HSE06 predicts that RbGe3NbO9 in P-6c2 has an electronic contribution to the dielectric constant of 2.99, a refractive index n of 1.73, a birefringence magnitude of 0.081, a below-gap reflectance of 0.072 and an αe of 21.1 Å³ per formula unit. HSE06 predicts that NbOCl3 in P-42_1m, #113 has an electronic contribution to the dielectric constant of 3.67, a refractive index n of 1.91, a birefringence magnitude of 0.058, a below-gap reflectance of 0.098 and an αe of 12.8 Å³ per formula unit. HSE06 gives Ba2NbWO6 in Fm-3m, #225 an electronic contribution to the dielectric constant of 8.98, a refractive index n of 3.00, a birefringence magnitude of 0.000, a below-gap reflectance of 0.250 and an αe of 24.1 Å³ per formula unit. HSE06 predicts that RbAg2FeV2O8 in P-3, #147 has an electronic contribution to the dielectric constant of 4.38, a refractive index n of 2.09, a birefringence magnitude of 0.037, a below-gap reflectance of 0.125 and an αe of 24.3 Å³ per formula unit.